DFT results

formula	symmetry	system	functional	average isomer shift relative to EuF<sub>3</sub> [mm/s]
Eu3Al2As4	C2/c	151Eu Mössbauer spectrum	r²SCAN+rVV10	-10.6